Simulation summary

## AuIn3As2S2 (P-4m2)
PBEsol results
volume of the unit cell: 206.7 Å³
number of formula units Z: 1

## Cd₄RbAs₃ (#166)
r2SCAN+rVV10 results
cell volume (hexagonal axes, Z = 3): 641.3 Å³

## InCdCsF₆ (#74)
r2SCAN results
volume of the conventional unit cell: 694.8 Å³
number of formula units Z: 4

## Ba₂Sr₃O₉ (#12)
r2SCAN results
unit-cell volume (28 atoms): 437.9 Å³

## CrMoK₂As₂ (#174)
r2SCAN results
volume of the unit cell: 503.5 Å³
number of formula units Z: 3
volume per atom: 27.97 Å³

## Sn2NP (R-3m)
PET-OMat-S (machine-learned potential) results
volume of the unit cell (hexagonal axes): 215.2 Å³
number of formula units Z: 3

## BaCdPt2In (F222)
HSE06 results
cell volume: 482.7 Å³
number of atoms in the cell: 20

## ZnSiN₂ (#156)
MACE-MPA-0 (machine-learned potential) results
cell volume V: 43.43 Å³
number of formula units Z: 1

## Mg2ZrSnN4 (P2/m)
SevenNet-0 (machine-learned potential) results
cell volume V (8 atoms): 93.52 Å³

## ReRbO₂Cl₄ (#1)
r2SCAN+rVV10 results
cell volume V (8 atoms): 186.8 Å³
volume per atom: 23.35 Å³

## Cu₄ScP₂ (#166)
MACE-MPA-0 (machine-learned potential) results
unit cell volume (hexagonal axes, Z = 3): 290.9 Å³

## SnIn₂Au₉ (#164)
PBEsol results
conventional cell volume (12 atoms): 219.0 Å³

## WVO₄ (#109)
r2SCAN+rVV10 results
cell volume (24 atoms): 258.7 Å³

## ZrGdO₄ (#2)
r2SCAN results
unit-cell volume: 600.5 Å³
number of atoms in the cell: 48

## Rh₄Ge₃As (#6)
r2SCAN results
cell volume V (Z = 1): 121.8 Å³

## C₆H₂B₂F₂Se₄ (#2)
rev-vdW-DF2 results
cell volume: 259.1 Å³
number of formula units Z: 1